Calculated properties

compound  space group  method  result
ScIn3N4  P-43m  PET-MAD-S 1.6 (machine-learned potential)  volume of the unit cell 123.3 Å³; number of atoms in the cell 8
B2CS  Pna21  DFT (r2SCAN)  volume of the unit cell 141.6 Å³; number of formula units Z 4
Pb4SnSe2Te3  R-3m  PET-OMat-S (machine-learned potential)  volume of the unit cell (hexagonal axes, 30 atoms) 981.5 Å³
Ru3Co2Ga5  R-3m  DFT-PBE  volume of the unit cell (hexagonal axes) 395.1 Å³; number of atoms in the cell 30; volume per atom 13.17 Å³